Calculated properties

optB88-vdW run on hexagonal ZrSeTe (P63mc, hexagonal) finished: unit cell volume (6 atoms) = 176.9 Å³, volume per atom = 29.49 Å³
SCAN run on cubic bismuth orthogermanate (I-43d, cubic) finished: unit cell volume (Z = 4) = 1161 Å³
HSE06 hybrid DFT run on tetragonal TaRu3Al2 (P4/mmm, tetragonal) finished: unit cell volume (6 atoms) = 84.24 Å³
DFT-LDA run on orthorhombic Ag2PbSiS2Se2 (Fmm2, orthorhombic) finished: unit cell volume = 756.4 Å³, number of formula units Z = 4, volume per atom = 23.64 Å³
vdW-DF3-opt2 run on α-Sm (R-3m) finished: unit cell volume (hexagonal axes) = 290.2 Å³, number of atoms in the cell = 9, volume per atom = 32.24 Å³
r2SCAN meta-GGA run on trigonal K5Na24 (P-3m1, trigonal) finished: unit cell volume = 2558 Å³, number of formula units Z = 2
PET-MAD-S 1.6+D3(BJ) (machine-learned potential) run on monoclinic ordered AlSe0.25S0.75 (Cm, monoclinic) finished: unit cell volume (16 atoms) = 361.3 Å³
r²SCAN+rVV10 run on hexagonal Lu2CSe (P63/mmc, hexagonal) finished: unit cell volume = 147.0 Å³, number of atoms in the cell = 8
DFT-LDA run on Sc5Ge3 (P63/mcm) finished: unit cell volume (Z = 2) = 302.6 Å³, volume per atom = 18.91 Å³
HSE06 hybrid DFT run on aluminium nitride finished: unit cell volume = 41.46 Å³, number of atoms in the cell = 4
DFT (PBE) run on monoclinic Ti2PtNiSi4 (Pm, monoclinic) finished: unit cell volume = 119.3 Å³, number of atoms in the cell = 8
PET-OMat-S (machine-learned potential) run on orthorhombic NbWMo2 (Immm, orthorhombic) finished: unit cell volume = 131.6 Å³, number of atoms in the cell = 8, volume per atom = 16.45 Å³